First-principles data

Q: What does r2SCAN give for CuZn2IrO6 in P21/c?
A: The CBM effective mass is 3.80 mₑ.